Simulation summary

| crystal | symmetry | functional | remark | result |
|---|---|---|---|---|
| BaMnGaF7 | No. 15 | r²SCAN+U | - | total spin moment per formula unit 0.00 μB |
| NbMoN3 | No. 63 | r²SCAN | the magnetic order is undecided | net moment 0.17 μB/formula unit |
| MoZnB | No. 63 | r²SCAN | - | magnetic moment 0.00 μB/formula unit |
| LaNi2Ga3 | No. 191 | r²SCAN | - | net moment per formula unit 0.00 μB |
| In3C2F | No. 139 | r²SCAN | - | total magnetic moment 0.00 μB per formula unit |
| LaMgPtSn | No. 216 | PBE | - | net magnetic moment 0.00 μB/formula unit |
| Ti2MnIr2CoAl2 | No. 115 | AM05 | - | total magnetic moment 0.01 μB/formula unit |
| MgZr3N | No. 63 | r²SCAN | - | total magnetic moment 0.00 μB/formula unit |